{"compound": "CaMgAl4C4", "space_group": "P2/m", "system": "wavelength: 405, thickness: 400, diameter: 20, bias: 0.8, gap: HSE06, bands: semilocal, shift: -0.2", "method": "a photodiode's simulation (drift-diffusion from r²SCAN and HSE06, with an input set by hand)", "remark": "with an input set by hand", "photodiode bandwidth [GHz]": 18.18, "quantum efficiency at 405 nm [%]": 58, "bandwidth-efficiency product [GHz]": 10.46, "saturation current density [A/cm²]": 6529.6}